Computed values

Ba<sub>2</sub>Cu<sub>6</sub>In (P-3m1) | HISS | volume of the unit cell (9 atoms): 191.4 Å³